Crystal, Symmetry, Method, Result
MgCdTeSe, P4/mmm, PBEsol+D3(BJ), unit-cell volume 92.54 Å³; number of atoms in the cell 4; volume per atom 23.14 Å³
CuInO, #15, PBEsol, unit-cell volume 428.0 Å³; number of formula units Z 8; volume per atom 17.83 Å³